At the PET-MAD-S 1.6 (machine-learned potential) level, YScGaAl₃N₆ [C2] shows a volume of the unit cell of 240.3 Å³ and a number of formula units Z of 2.
According to r2SCANh, InGa₂P₂As [Imm2] has a volume of the unit cell (12 atoms) of 272.1 Å³ and a volume per atom of 22.68 Å³.
At the r2SCAN level, Li₆MgTe₄ [P4₂/nmc] shows a volume of the unit cell (22 atoms) of 560.1 Å³ and a volume per atom of 25.46 Å³.
At the LDA level, W3Ni [Pm-3m] shows a volume of the unit cell of 56.18 Å³ and a number of atoms in the cell of 4.
According to r2SCAN-L, Cr3Si-type Nb₃Pt has a volume of the unit cell (8 atoms) of 139.4 Å³.
According to SevenNet-0 (machine-learned potential), Te (tellurium) [C2/m] (remark: doubtful: it relaxed to a cell whose proportions differ from the given one's by over 8%) has a volume of the unit cell (6 atoms) of 196.4 Å³.
According to rev-vdW-DF2, InGa₃Se₃S [Pm] has a volume of the unit cell of 202.6 Å³, a number of atoms in the cell of 8 and a volume per atom of 25.32 Å³.
According to r2SCAN+U, Al₃CrO₆ [R3̄] has a volume of the unit cell (hexagonal axes, Z = 6) of 529.2 Å³.
At the r2SCAN+SOC level, CaMgPtGe₂ [I4̄m2] shows a volume of the unit cell (Z = 2) of 192.4 Å³.
At the MACE-MPA-0 (machine-learned potential) level, SnGe₈Si₃ [P3m1] shows a volume of the unit cell of 283.3 Å³ and a number of atoms in the cell of 12.
According to PBE, Sn₂NF₄I [Pmmm] has a volume of the unit cell (Z = 1) of 193.2 Å³.
According to PET-OMAD-S+D3(BJ) (machine-learned potential), Ga₄AlP₃Sb₂ [Cm] has a volume of the unit cell of 447.8 Å³, a number of formula units Z of 2 and a volume per atom of 22.39 Å³.
According to LDA, KNb₃O₈ (potassium triniobate) [Cmcm] has a volume of the unit cell of 690.2 Å³ and a number of formula units Z of 4.
At the r2SCAN+rVV10 level, RbAgBaI₄ [P2₁/m] shows a volume of the unit cell of 583.8 Å³ and a number of atoms in the cell of 14.
According to PBEsol, CoPd₃ [Cmmm] has a volume of the unit cell of 109.8 Å³, a number of atoms in the cell of 8 and a volume per atom of 13.72 Å³.
According to PET-OMat-S (machine-learned potential), Ca₂GaSe₄ [P2₁/c] has a volume of the unit cell of 1490 Å³ and a number of formula units Z of 8.
According to PBE, Ta3Ir2Si3 [Cmcm] has a volume of the unit cell of 487.7 Å³ and a number of atoms in the cell of 32.
According to LDA, cubic strontium titanium oxide [Pm3̄m] has a volume of the unit cell (Z = 1) of 57.37 Å³.
At the HSE06 level, Nb₂GaC (niobium gallium carbide) [R3̄m] shows a volume of the unit cell (hexagonal axes) of 173.7 Å³ and a number of formula units Z of 3.
According to MACE-MPA-0 (machine-learned potential), NiPt₃Al₈ [Pm3̄m] has a volume of the unit cell of 202.8 Å³ and a number of atoms in the cell of 12.
According to r2SCAN+U+rVV10, Gd₂Mo₃O₁₂ (gadolinium molybdate) [C2/c] has a volume of the unit cell (68 atoms) of 919.4 Å³.
According to PBE, LiF (lithium fluoride) has a volume of the unit cell of 67.61 Å³, a number of formula units Z of 4 and a volume per atom of 8.452 Å³.
At the PET-OMat-S (machine-learned potential) level, Co₃PdMn₃ [R3] shows a volume of the unit cell (hexagonal axes) of 248.1 Å³ and a number of formula units Z of 3.
At the MACE-MPA-0 (machine-learned potential) level, Mg3ZnSe3Te [Cm] shows a volume of the unit cell of 448.3 Å³ and a number of formula units Z of 2.